Simulation summary

Crystal; Space group; System; Functional; Remark; Result
indium fluoride; R-3c; Li interstitial defect; DD-RSH-CAM; further charges may be stable; "transition level above valence band (+1/0) 10.09 eV; transition level below conduction band (+1/0) 0.31 eV"
face-centered cubic krypton; -; -; mTASK; doubtful; hole mass (harmonic mean over directions) 2.705 m_e
GdFe4B; P6/mmm; -; r2SCAN; -; volume 13.2 Å³/atom
Au-Cu compound AuCu₅; Pmmn; under uniaxial strain of +0.75% in the [001] direction; PBEsol; -; "density of states within about 0.4 eV of the Fermi level 0.299 states/eV per atom; energy relative to the unstrained cell 0.296 meV/atom; uniaxial stress, positive in tension 1.139 GPa"